Compound  Space group  Functional  Result
Hg4SSe3  Cm  MACE-MPA-0 (machine-learned potential)  conventional cell volume 481.1 Å³; number of formula units Z 2
HgZnSe2  Cm  DFT (PBEsol)  volume of the unit cell 407.5 Å³; number of formula units Z 4
AlYC  Cmcm  PET-OMat-S (machine-learned potential)  conventional cell volume (Z = 4) 197.1 Å³
TiSnBa2O6  Amm2  DFT (PBEsol)  unit cell volume 269.5 Å³; number of formula units Z 2; volume per atom 13.47 Å³